We ran r²SCAN on tetragonal ScIn₇ intermetallic (space group P4/mmm, no. 123) and found that its volume of the conventional unit cell is 196.6 Å³ and its number of formula units Z is 1.
When rhombohedral In₆GaSb₇ (indium gallium antimonide) (space group R3, no. 146) is calculated with HSE06, the cell volume (hexagonal axes, Z = 3) is 1432 Å³.
We ran r²SCAN+rVV10 on trigonal AgTi₂TaS₆ (silver titanium tantalum sulfide) (space group P3m1, no. 156) and found that its volume of the conventional unit cell (Z = 1) is 190.2 Å³.
When tetragonal HoAu₂ intermetallic (space group I4/mmm, no. 139) is calculated with AM05, the cell volume V (Z = 2) is 119.0 Å³.
When Cd3CuO4 (space group C2/m) is calculated with MACE-MPA-0 (machine-learned potential), the cell volume V (16 atoms) is 204.6 Å³ and the volume per atom is 12.79 Å³.
We ran r²SCAN on tetragonal BaAgAlGe₂ (barium silver aluminum germanide) (space group I4̄m2, no. 119) and found that its cell volume V (10 atoms) is 226.4 Å³ and its volume per atom is 22.64 Å³.
When rhombohedral Mn₂AlCr₃Se₈ (manganese aluminum chromium selenide) (space group R3̄m, no. 166) is calculated with r²SCAN+rVV10, the cell volume (hexagonal axes, 42 atoms) is 899.2 Å³.
We ran LDA on tetragonal Hf₂Mo₃N₅ (hafnium molybdenum nitride) (space group I4/mmm, no. 139) and found that its cell volume V (Z = 2) is 207.9 Å³.